| crystal | symmetry | method | mean atoms-in-molecules (AIM) basin volume for V [Å3] | mean atoms-in-molecules (AIM) basin volume for Co [Å3] | mean atoms-in-molecules (AIM) basin volume for Al [Å3] |
|---|---|---|---|---|---|
| VCoAl₅ | P4/mmm, no. 123 | r²SCAN | 13.4 | 28.7 | 12.3 |